First-principles data

Pt5Mo in P-62m, no. 189
functional: PBEsol+DMFT
max. long-lived d moment (PM state): 0.189 μ_B
largest instantaneous d-shell magnetic moment: 1.804 μ_B
quasiparticle mass enhancement factor m*/mb: 1.038